When K2CuTaS4 in No. 70 is calculated with HSE06, the calculated Eg^dir is 3.51 eV. We ran r2SCAN, for the best-conducting or the mean polarisation on Cd2AuNbF6 in No. 162 and found that its threshold energy for interband transitions to give ε″ = 1 (most conductive or averaged polarisation) is 0.41 eV and its first plasmon energy Ep (best-conducting or mean polarisation) is 3.32 eV.